r2SCAN+rVV10 predicts that a half-Heusler YPtSb (100)/cubic AgBr (100) stack has a work of separation of 1.15 J/m², a shortest distance across of 2.75 Å and an interface dipole of -0.489 eV.
DFT-r2SCAN gives orthorhombic Nb6Cr5Al (Immm) a resistivity times mean free path along worst axis of 13.3 ×10⁻¹⁶ Ω m² and a spin polarisation of current of -18 %.
DFT-PBEsol gives orthorhombic Sr2Ru4Ge2AsP (Amm2) (+2% equibiaxial strain in (100), other strain components zero) an energy relative to the unstrained cell of 9.698 meV/atom and a mean in-plane stress, positive in tension of 4.030 GPa.
DFT-r2SCAN gives tetragonal Sr2Pt3ZnAs4 (P-4m2) a volume of 20.1 Å³/atom.
PET-MAD-S 1.6 (machine-learned potential) gives trigonal Li3ScAs2 (P-3m1) a lowest optical phonon at the zone centre (negative if imaginary) of 135.3 cm⁻¹.
r2SCAN+D3(BJ)-ATM gives Cu2AgZn (P4/mmm) a volume of 13.3 Å³/atom.
r2SCAN shifted to the HSE06 gap gives monoclinic AgVAsO6 (C2/c) a refractive index at 589 nm (along b) of 3.56, a refractive index at 589 nm (at 39° from a) of 3.52 and a refractive index at 589 nm (at 41° from c) of 7.48.
DD-RSH-CAM predicts that Co on Zn's site in AgZnVO4 (I-4) (remark: further charges may be stable) has a transition level above valence band (+3/+1) of 0.65 eV, a transition level below conduction band (+3/+1) of 4.96 eV, a transition level above valence band (+1/0) of 1.67 eV, a transition level below conduction band (+1/0) of 3.93 eV, a transition level above valence band (0/-1) of 4.19 eV and a transition level below conduction band (0/-1) of 1.42 eV.
DFT-r2SCAN predicts that tetragonal Mg3In6Ga2 (I4/mmm) has a reflectance (450 nm) of 77 %, a reflectance (550 nm) of 77 %, a reflectance (633 nm) of 73 % and a reflectance (650 nm) of 73 %.
DFT-r2SCAN gives tetragonal YRh2Ga2 (I4/mmm) a states at the Fermi level per eV per atom of its element (Y 4d) of 0.60, a states at the Fermi level per eV per atom of its element (Rh 4d) of 0.30, a states at the Fermi level per eV per atom of its element (Ga 4s) of 0.037 and a states at the Fermi level per eV per atom of its element (Ga 4p) of 0.36.
DFT-r2SCAN predicts that Heusler Ru2TiSn (1 1 0) (terminated by Ru2TiSn over Ru2TiSn) has a tensile surface stress averaged over directions of 3.0 N/m.
r2SCAN+rVV10 gives tetragonal zinc aluminum telluride (ZnAl2Te4) (I-4) an isochoric specific heat at 298 K of 0.259 J/(g K).